First-principles data

[r2SCAN+D4] BiOBr2 in C2/m: net spin moment = 0.00 Bohr magnetons per atom
[PBEsol] (010) AlY3O6 surface in Cm, slab thickness = 3.5 Å: computed smallest valence-to-conduction band gap at the same k-point = 2.988 eV
[r2SCAN+rVV10] Ca4GeS5 in P21/m: vertical energy spacing from the valence band edge to the next band below = 1.40 eV, minimum CB to CB+1 separation ΔE_min around the CBM = 0.56 eV, minimum splitting between the top two valence bands near the VBM = 1.03 eV, magnitude of the exchange splitting of the conduction band edge = 0.00 eV, energy separation between the VBM and the opposite-spin valence band edge = 0.00 eV, max(⟨me*⟩, ⟨mh*⟩) = 0.58 m₀
[r2SCAN] Y3Ge5 in P-62c: net spin moment = 0.00 Bohr magnetons per atom
[HSE06] NO2ClF6 in Cmmm: computed E_gap = 3.65 eV
[r2SCAN] ThAsO4Cl in P4/nmm: crystallographic density Dx = 4.63 g/cm³, E_compound − E_competing phases = 74 meV atom⁻¹, cohesive energy (E_coh) = 5.53 eV atom⁻¹
[PBE+D3] ordered AlP0.25Sb0.75 in R3m: computed smallest valence-to-conduction band gap at the same k-point = 0.266 eV
[r2SCAN+U] Pb4Mn3AlO16B4 in P-1: bulk modulus K = 70 GPa
[PBEsol] Al5Nb3 in P4/mmm: electron-phonon resistivity at 300 K = 47.2 uOhm cm
[PBEsol] AlGa2Sb3 in I-4m2: wavenumber of the lowest-lying optical phonon at the Brillouin zone centre (negative if imaginary) = 47.98 cm-1, lattice thermal conductivity at 300 K, averaged over x, y and z = 28.90 W m⁻¹ K⁻¹, basal-plane (⊥ c) lattice thermal conductivity at T = 300 K = 31.40 W m⁻¹ K⁻¹, average lattice thermal conductivity of the isotopically pure crystal at 300 K = 29.57 W m⁻¹ K⁻¹
[r2SCAN+rVV10] AlLiSe2 in Pna21: crystallographic density Dx = 3.47 g/cm³, E_compound − E_competing phases = -91 meV atom⁻¹, cohesive energy (E_coh) = 3.94 eV atom⁻¹
[r2SCAN] PbZn19Sn2S19 in P3m1: average volume per atom = 20.6 Å³ per atom